Calculated properties

At the DFT (LDA) level, Ti2P4S (space group P-6m2) shows a unit cell volume (7 atoms) of 144.2 Å³. According to PET-OMat-S+D3(BJ) (machine-learned potential), AgInBr4 (space group P21/c) has a unit cell volume of 345.4 Å³ and a number of atoms in the cell of 12. According to DFT (PBEsol), IrTi₇ (space group No. 69) has a unit cell volume (32 atoms) of 511.8 Å³. According to DFT (r2SCAN), MgMo₃S₄ (space group No. 1) has a unit cell volume (16 atoms) of 289.0 Å³. According to DFT (PBEsol), zircon-type YbVO₄ has a unit cell volume of 302.0 Å³, a number of formula units Z of 4 and a volume per atom of 12.58 Å³. According to MACE-MPA-0 (machine-learned potential), Ca₃Al₄Ga₂ (space group No. 189) has a unit cell volume of 195.4 Å³ and a number of formula units Z of 1. According to r2SCAN+U, Cu₃SiO₄ (space group No. 121) has a unit cell volume of 177.1 Å³, a number of formula units Z of 2 and a volume per atom of 11.07 Å³. At the DFT (r2SCAN) level, Mn₃Co₄Ge₂ (space group No. 164) shows a unit cell volume of 107.8 Å³ and a number of formula units Z of 1. At the DFT (r2SCAN) level, HgZnSeTe (space group No. 160) shows a unit cell volume (hexagonal axes) of 696.0 Å³, a number of atoms in the cell of 24 and a volume per atom of 29.00 Å³. At the DFT (r2SCAN) level, Tl₃Na₆SbAs₂O₁₂ (space group No. 23) shows a unit cell volume of 763.4 Å³, a number of atoms in the cell of 48 and a volume per atom of 15.90 Å³. At the rSCAN level, Sr₂Sc (space group No. 139) shows a unit cell volume (Z = 2) of 253.7 Å³. At the MACE-MPA-0 (machine-learned potential) level, Ge2ZrTiO6 (space group Fm-3m) shows a unit cell volume (40 atoms) of 521.2 Å³. At the DFT (r2SCAN) level, Al₃₁WO₄₈ (space group No. 146) shows a unit cell volume (hexagonal axes, Z = 3) of 2069 Å³. According to DFT (PBE), LaY (space group No. 129) has a unit cell volume (4 atoms) of 139.7 Å³ and a volume per atom of 34.93 Å³. According to DFT (LDA), AlBNAs (space group P-6m2) has a unit cell volume (Z = 1) of 60.05 Å³ and a volume per atom of 15.01 Å³. At the PET-OMat-S (machine-learned potential) level, Li₂GeSiS₄ (space group No. 42) shows a unit cell volume of 661.6 Å³, a number of atoms in the cell of 32 and a volume per atom of 20.68 Å³.